Calculated properties

* Hf2S6TlZr (P-62m), (0001) facet: DFT (r2SCAN) surface energy 0.02 J/m²
* ordered CdS0.75Se0.25 (P3m1), (11-20) facet, t_film = 8.5 Å: AM05 (remark: doubtful: it includes the strain energy of another functional's geometry) surface energy 0.31 J/m²
* V3B2 (P4/mbm), (100) surface, 5.7 Å film: DFT-PBEsol surface energy 4.28 J/m²
* zinc-blende aluminium antimonide, (110) facet, t_film = 11.0 Å: DFT-PBE surface energy 0.56 J/m²
* ordered Zr0.5Ti0.5O2 (Pmma), (100) facet, t_film = 3.9 Å: DFT (r2SCAN) surface energy 0.78 J/m²
* CoFeMn (I4mm), (100) facet, t_film = 4.2 Å: DFT-PBEsol surface energy 2.79 J/m²
* AcPd2Pb (Pmma), (001) surface: r2SCAN+rVV10 surface energy 0.63 J/m²
* Chevrel-phase Mo6S8Y, (11-20) facet: DFT (r2SCAN) surface energy 0.57 J/m²
* C6Na (R-3m), (0001) facet: r2SCAN+rVV10 surface energy 0.26 J/m²
* TmPt2Si2 (I4/mmm), (103) surface: DFT (r2SCAN) surface energy 1.21 J/m²
* ThCu2 (P6/mmm), (10-11) surface: DFT-PBE surface energy 1.18 J/m²
* CuGe2La3 (Pnma), (101) facet: DFT (r2SCAN) surface energy 0.79 J/m²
* Sn2Si3C4Ge (P3m1), (11-20) surface, 6.9 Å film: revPBE (remark: doubtful: it includes the strain energy of another functional's geometry) surface energy 1.05 J/m²
* Ba2LaO6Ta (C2/m), (010) facet, t_film = 9.1 Å: DFT-PBE surface energy 1.20 J/m²
* tetragonal tungsten silicide (I4/mmm), (101) facet, t_film = 9.0 Å: MACE-MPA-0 (machine-learned potential) surface energy 2.27 J/m²
* Nb12AlSiSb2 (Fm-3), (331) surface: DFT-PBEsol surface energy 2.23 J/m²